First-principles data

r2SCAN meta-GGA predicts that Al1 As4 B3 [No. 160] (pressure: 16 GPa) has a lowest ω_opt(Γ) (< 0 if imaginary) of 62.12 1/cm.

BEEF-vdW predicts that ZnIn2GeO6 [P-3m1] has a lowest ω_opt(Γ) (< 0 if imaginary) of -47.73 1/cm.

PET-OMat-S (machine-learned potential) gives ordered Ga0.8Al0.2P [No. 44] a lowest ω_opt(Γ) (< 0 if imaginary) of 81.24 1/cm, an isotropic average of the lattice thermal conductivity tensor at 300 K of 42.47 W/m·K and an average lattice thermal conductivity of the isotopically pure crystal at 300 K of 43.68 W/m·K.

HSE06 hybrid DFT gives Ag6 As1 P1 S8 [No. 6] a lowest ω_opt(Γ) (< 0 if imaginary) of 29.83 1/cm.

HSE06 hybrid DFT predicts that Ca2 Hg1 Pb1 [No. 225] (in the Ca2HgGe lattice) has a lowest ω_opt(Γ) (< 0 if imaginary) of 64.26 1/cm.

PET-MAD-S 1.6 (machine-learned potential) predicts that S1 Se2 Sn4 Te1 [No. 10] has a lowest ω_opt(Γ) (< 0 if imaginary) of -98.40 1/cm.

PET-OMAD-S (machine-learned potential) gives Be1 In2 N4 Si1 [No. 121] a lowest ω_opt(Γ) (< 0 if imaginary) of 152.7 1/cm, an isotropic average of the lattice thermal conductivity tensor at 300 K of 26.41 W/m·K, a κ_L (⊥ c, 300 K) of 26.00 W/m·K, a lattice thermal conductivity parallel to c (300 K) of 27.22 W/m·K and an average lattice thermal conductivity of the isotopically pure crystal at 300 K of 26.55 W/m·K.

PET-OMat-S (machine-learned potential) predicts that ZnNbCu4 [F-43m] has a lowest ω_opt(Γ) (< 0 if imaginary) of 71.54 1/cm.